Calculated properties

We ran DFT (r2SCAN) on Ta4W4SiC metallic glass (remark: a learned potential made the glass; this method failed its lab check) and found that its κe + κL at 100 K is 1.81 W/(m·K), its κe + κL at 150 K is 2.55 W/(m·K), its κe + κL at 200 K is 3.28 W/(m·K), its κe + κL at 250 K is 4.00 W/(m·K), its κe + κL at 400 K is 6.18 W/(m·K) and its κe + κL at 500 K is 7.65 W/(m·K).